With MACE-MPA-0 (machine-learned potential), we obtain for VTaCB [P-6m2] a cell volume V of 50.41 Å³, a number of formula units Z of 1 and a volume per atom of 12.60 Å³.

Calculations on Y2Sn3Si2 [C2/m] with DFT (LDA) yield a cell volume V of 308.2 Å³ and a number of formula units Z of 2.

Calculations on Cu2MgI4 [Cmmm] with hybrid DFT (HSE06) yield a cell volume V of 394.7 Å³ and a number of formula units Z of 2.

Calculations on TiGeN2O [Cc] with MACE-MPA-0 (machine-learned potential) yield a cell volume V (20 atoms) of 317.4 Å³.

Calculations on CdGaAsS [R3m] with DFT (r2SCAN) yield a cell volume V (hexagonal axes, 12 atoms) of 287.4 Å³.

With r²SCAN+rVV10, we obtain for KAuS [Cmcm] a cell volume V (12 atoms) of 315.2 Å³.

With r²SCAN+rVV10, we obtain for IrPdCuAl [F-43m] a cell volume V (16 atoms) of 211.2 Å³.

With DFT (PBEsol), we obtain for PdNiAgIn2 [P3m1] a cell volume V of 88.25 Å³ and a number of atoms in the cell of 5.

Calculations on AlAg3 [Pm-3m] with optB88-vdW yield a cell volume V (4 atoms) of 69.68 Å³.

With DFT (r2SCAN), we obtain for Ru2PdPt8 [C2/m] a cell volume V of 328.7 Å³, a number of atoms in the cell of 22 and a volume per atom of 14.94 Å³.

Calculations on NaSc3Ga4Hf2N10 [R3m] with DFT (r2SCAN) yield a cell volume V (hexagonal axes) of 706.8 Å³, a number of formula units Z of 3 and a volume per atom of 11.78 Å³.

Calculations on rhombohedral perovskite CsGeBr3 with DFT (r2SCAN) yield a cell volume V (hexagonal axes, 15 atoms) of 546.2 Å³.

With r²SCAN+rVV10, we obtain for Cs2LiCl3 [C2/c] a cell volume V (48 atoms) of 1561 Å³.

Calculations on MgAcSiBr [R-3m] with rVV10 yield a cell volume V (hexagonal axes) of 736.4 Å³ and a number of atoms in the cell of 24.

With SCAN+rVV10, we obtain for Cs2Te [Pnma] a cell volume V (12 atoms) of 617.2 Å³ and a volume per atom of 51.44 Å³.

With hybrid DFT (HSE06), we obtain for ZrRu3B [Pm-3m] a cell volume V of 67.99 Å³ and a number of atoms in the cell of 5.

Calculations on TiCo [Pnma] with MEAM (force field) (remark: doubtful: it relaxed to a cell whose proportions differ from the given one's by over 8%) yield a cell volume V of 102.5 Å³ and a number of formula units Z of 4.

Calculations on TiMoCu [F-43m] with LAK yield a cell volume V (12 atoms) of 227.4 Å³.

Calculations on ordered In0.25Al0.75P0.5As0.5 [R3m] with hybrid DFT (HSE06) yield a cell volume V (hexagonal axes) of 549.6 Å³, a number of atoms in the cell of 24 and a volume per atom of 22.90 Å³.

With SevenNet-0 (machine-learned potential), we obtain for AlSn [P-6m2] a cell volume V (Z = 1) of 50.46 Å³.

With r²SCAN+rVV10, we obtain for SiSb [C2/m] a cell volume V of 672.2 Å³, a number of atoms in the cell of 24 and a volume per atom of 28.01 Å³.

Calculations on HfZr4MoSi4 [P4/m] with DFT (r2SCAN) yield a cell volume V (10 atoms) of 177.7 Å³.

With MACE-MPA-0 (machine-learned potential), we obtain for HYO2 [Pmn21] a cell volume V of 94.80 Å³, a number of formula units Z of 2 and a volume per atom of 11.85 Å³.

With DFT (r2SCAN), we obtain for MnCoB [Ima2] a cell volume V (12 atoms) of 110.9 Å³ and a volume per atom of 9.244 Å³.

With hybrid DFT (HSE06), we obtain for PtRh3 [Pmm2] a cell volume V of 55.94 Å³, a number of atoms in the cell of 4 and a volume per atom of 13.99 Å³.

With BEEF-vdW, we obtain for Ag5Ge [C2/m] a cell volume V of 223.2 Å³ and a number of formula units Z of 2.

With r²SCAN+rVV10, we obtain for SrSnO2 [Pmmn] a cell volume V (Z = 2) of 164.1 Å³.

With DFT (PBEsol), we obtain for InIr5 [P-3m1] a cell volume V (Z = 1) of 88.80 Å³ and a volume per atom of 14.80 Å³.

Calculations on YAuAgIn [F-43m] with PET-OMAD-S (machine-learned potential) yield a cell volume V (Z = 4) of 324.8 Å³.

Calculations on HfV4S8 [P6_3/mmc] with DFT (r2SCAN) yield a cell volume V of 458.4 Å³ and a number of formula units Z of 2.

With DFT (PBE), we obtain for L12 PdAu3 a cell volume V of 69.76 Å³, a number of formula units Z of 1 and a volume per atom of 17.44 Å³.

Calculations on ordered CrTeBr0.5Cl0.5 [Pmm2] with r²SCAN+rVV10 yield a cell volume V of 152.6 Å³ and a number of atoms in the cell of 6.